At the r2SCAN+U level, Mn₅V₄O₁₂ (manganese vanadium oxide) [C2/c] shows a volume of 11.1 Å³ per atom.